1. tetragonal Ba2CoSi2O7, V_Co^0, Co-rich regime: r²SCAN+U ΔM_tot 5 Bohr magnetons